DFT results

ZrSnTe (space group P4/nmm), neutral tin vacancy, Sn-rich by r2SCAN -> energy of formation 0.95 eV
Sr3CuAsTe2 (space group P63/mmc), neutral tellurium vacancy, Te-rich by r²SCAN+rVV10 -> energy of formation 4.35 eV
POF (space group P21), neutral oxygen vacancy, 36-atom cell, from the pure elements by SevenNet-l3i5 (machine-learned potential) (remark: doubtful: it includes the strain energy of another functional's geometry) -> energy of formation 3.81 eV
BaMg2FeH8 (space group P-3m1), neutral oxygen interstitial, 36-atom cell, from the pure elements by r2SCAN -> energy of formation -3.62 eV